Simulation summary

| Formula | Symmetry | System | Functional | Frequency below which heat is carried (50%) [cm-1] | Frequency below which heat is carried (90%) [cm-1] |
|---|---|---|---|---|---|
| NaBe4SbO7 | P63mc | at 300 K | r2SCAN meta-GGA | 92 | 409 |
| Mg2 P2 Zn1 | #156 | temperature: 300 K | r2SCAN meta-GGA | 67 | 179 |
| Mg1 O10 V4 | #2 | temperature: 600 K | r2SCAN+U | 72 | 203 |
| Be1 Se2 Zn1 | #115 | temperature: 300 K | r2SCAN meta-GGA | 60 | 132 |
| ScGaO3 | R-3 | at 300 K | r2SCAN meta-GGA | 83 | 228 |
| Gd2 Hf1 O5 | #15 | temperature: 300 K | r2SCAN meta-GGA | 65 | 255 |
| α-neodymium metaborate | - | temperature: 600 K | r2SCAN meta-GGA | 111 | 808 |
| Y2Te3 (yttrium(III) telluride) | #12 | temperature: 300 K | r2SCAN+rVV10 | 34 | 103 |
| Hf3 S8 Sr2 | #12 | temperature: 300 K | r2SCAN+rVV10 | 34 | 102 |
| Mg6 S8 Zr1 | #225 | temperature: 300 K | r2SCAN meta-GGA | 66 | 232 |
| Co1 O6 Pd1 Te1 | #163 | temperature: 300 K | r2SCAN+U | 79 | 195 |
| SrAs | P-62m | at 600 K | r2SCAN+rVV10 | 57 | 115 |
| Cu2GeS3 (copper germanium sulfide) | #36 | temperature: 300 K | r2SCAN meta-GGA | 39 | 68 |
| Ga1 In7 P8 | #216 | temperature: 300 K | r2SCAN+rVV10 | 51 | 85 |
| B2 Mg1 Mn1 O5 | #2 | temperature: 600 K | r2SCAN+U | 80 | 310 |
| SO3 (sulfur trioxide) | #14 | temperature: 300 K | r2SCAN+rVV10 | 264 | 605 |
| Cr2 S4 V1 | #12 | temperature: 300 K | r2SCAN meta-GGA | 80 | 164 |
| Co1 Ge1 Ni1 O4 | #74 | temperature: 300 K | r2SCAN+U | 80 | 177 |
| Ca2NiTeO6 | P21/c | at 300 K | r2SCAN+U | 80 | 188 |
| P2 S6 V1 | #1 | temperature: 600 K | r2SCAN+rVV10 | 54 | 107 |
| zinc-blende AlAs | F-43m | at 300 K | r2SCAN meta-GGA | 83 | 125 |
| SiS (silicon monosulfide) | #36 | temperature: 600 K | r2SCAN+rVV10 | 126 | 276 |
| Ag2 Al1 Fe1 O4 | #164 | temperature: 600 K | r2SCAN+U | 106 | 310 |
| As1 Ba6 P3 | #146 | temperature: 600 K | r2SCAN+rVV10 | 25 | 88 |